DFT results

When monoclinic Hf2ZrFe4As4 (Pm) is calculated with DFT (r2SCAN), the conventional cell volume (11 atoms) is 182.8 Å³.

When tetragonal LiCa2InO4 (P4/mmm) is calculated with DFT (PBE), the conventional cell volume is 108.0 Å³ and the number of formula units Z is 1.

When Nb2Pd2GeSi (Pmc21) is calculated with hybrid DFT (HSE06), the conventional cell volume is 183.8 Å³ and the number of atoms in the cell is 12.

We ran DFT (PBEsol) on cubic HfCoNiIn (F-43m) and found that its conventional cell volume is 235.4 Å³ and its number of formula units Z is 4.

When tetragonal Hf2Ir2PbBi (P-4m2) is calculated with DFT (r2SCAN), the conventional cell volume is 132.2 Å³, the number of formula units Z is 1 and the volume per atom is 22.04 Å³.

We ran DFT (PBE) on hexagonal Li7B6 (P-6m2) and found that its conventional cell volume is 132.7 Å³ and its number of atoms in the cell is 13.

We ran DFT (r2SCAN) on tetragonal Cu9Zn2Ga (P4/mmm) and found that its conventional cell volume is 143.9 Å³, its number of atoms in the cell is 12 and its volume per atom is 11.99 Å³.

When SiSn (P-6m2) is calculated with DFT (PBEsol), the conventional cell volume is 107.3 Å³ and the number of formula units Z is 2.

We ran PET-MAD-S 1.6 (machine-learned potential) on orthorhombic Ba2PtH6 (Cmce) and found that its conventional cell volume (Z = 4) is 516.7 Å³.

We ran DFT (r2SCAN) on tetragonal LaIrGe2Sn (I4mm) and found that its conventional cell volume is 217.2 Å³ and its number of atoms in the cell is 10.

When Al2Ga4Se3S3 (Cm) is calculated with PET-OMat-S+D3(BJ) (machine-learned potential), the conventional cell volume is 551.6 Å³ and the number of formula units Z is 2.

When LiTl2CoF6 (P-3m1) is calculated with r²SCAN+U, the conventional cell volume is 146.6 Å³ and the number of formula units Z is 1.

We ran bond-order (force field) on SC16 GaAs and found that its conventional cell volume (Z = 8) is 330.6 Å³.

We ran rev-vdW-DF2 on CoGeOS (P4/nmm) and found that its conventional cell volume (Z = 2) is 136.2 Å³.

When triclinic C22H27CoO6Ti (P1) is calculated with r²SCAN+rVV10, the conventional cell volume (57 atoms) is 538.1 Å³.

When CsBaAsS4 (Pnma) is calculated with r²SCAN+rVV10, the conventional cell volume is 822.6 Å³ and the number of atoms in the cell is 28.

We ran hybrid DFT (HSE06) on rhombohedral WV2C2 (R-3m) and found that its conventional cell volume (hexagonal axes, 15 atoms) is 158.1 Å³ and its volume per atom is 10.54 Å³.

When VMnRuGe (F-43m) is calculated with DFT (r2SCAN), the conventional cell volume is 200.2 Å³ and the number of formula units Z is 4.

When tetragonal SrLa2MgRu (P4/mmm) is calculated with DFT (r2SCAN), the conventional cell volume (5 atoms) is 166.2 Å³ and the volume per atom is 33.25 Å³.

When trigonal InSb5Te9 (P31m) is calculated with r²SCAN+D3(BJ), the conventional cell volume (15 atoms) is 494.2 Å³.

When AuHg3As2Cl (R-3m) is calculated with r²SCAN+rVV10, the conventional cell volume (hexagonal axes, Z = 3) is 539.7 Å³.

When tetragonal NaGaGeS4 (I-4) is calculated with DFT (r2SCAN), the conventional cell volume is 339.1 Å³ and the number of atoms in the cell is 14.

When NaClO3 (P213) is calculated with BEEF-vdW, the conventional cell volume is 303.8 Å³ and the number of atoms in the cell is 20.

When orthorhombic Ni4TiZrSi4 (Cmmm) is calculated with MACE-MPA-0 (machine-learned potential), the conventional cell volume is 268.5 Å³ and the number of formula units Z is 2.